Computed values

| crystal | space group | measured | functional | incompressibility [GPa] |
|---|---|---|---|---|
| Ti6MnTe2 | P-62m | - | r2SCAN meta-GGA | 114 |
| Nb4Ni3Rh5 | Pm | - | SevenNet-0 (machine-learned potential) | 210 |
| Ta2MoTe6 | C2/m | - | r2SCAN+rVV10 | 37 |
| La2Al3Si | Pmm2 | - | r2SCAN meta-GGA | 72 |
| CaPd2Sb2 | P4/nmm | - | r2SCAN meta-GGA | 86 |
| YAgPb | P-62m | - | r2SCAN meta-GGA | 73 |
| MgCoIr | Cmcm | - | DFT (PBEsol) | 175 |
| Al5AgSeS7 | R3m | - | PET-OMat-S (machine-learned potential) | 78 |
| Mn3PSe8 | R-3m | - | r2SCAN+rVV10 | 37 |
| Cs5AuO2Se | P4/mmm | - | DFT (PBEsol) | 22 |
| Nowotny–Juza LiZnN | - | - | r2SCAN meta-GGA | 129 |
| Sc4HfIn5 | P4/mmm | - | r2SCAN meta-GGA | 79 |
| Heusler Co2FeSn | - | - | r2SCAN meta-GGA | 182 |
| Ga7Al5 | C2/m | - | r2SCAN meta-GGA | 69 |
| Er2Zn(SO4)2(TeO3)2 | P-1 | - | r2SCAN meta-GGA | 54 |
| LaNiBi | F-43m | - | r2SCAN meta-GGA | 77 |
| CaLa3Pd2Zn4 | C2 | - | PET-OMAD-S (machine-learned potential) | 63 |
| ErPdSb | F-43m | - | HSE06+D3 | 113 |
| AgP2F12 | P-1 | - | rVV10 | 19 |
| Hf6O | P-31c | - | r2SCAN meta-GGA | 134 |
| Y2V2Co15 | R-3m | - | r2SCAN meta-GGA | 164 |
| Sc3ZnGa3Ge2 | P-62m | - | r2SCAN meta-GGA | 92 |
| Ni9Al2As | P4/mmm | - | r2SCAN meta-GGA | 203 |
| Y2CoGe2 | C2/m | - | r2SCAN meta-GGA | 92 |
| Y5AlSe4 | I4/m | - | r2SCAN meta-GGA | 72 |
| Zr3FeAl3Sn2 | P-62m | - | r2SCAN meta-GGA | 108 |
| Sc3AuO | P4/mbm | - | r2SCAN meta-GGA | 126 |
| Zn5Se4S | P3m1 | - | r2SCAN meta-GGA | 67 |
| YMg2Pt | Cmcm | - | r2SCAN meta-GGA | 73 |
| r-BN | - | bulk modulus 33.4 GPa (rhombohedral, energy-dispersive XRD) | r2SCAN+D4 | 143 |
| SrTiSi2O7 | Cmcm | - | r2SCAN meta-GGA | 105 |
| brown phase BaNd2CuO5 | - | - | r2SCAN meta-GGA | 134 |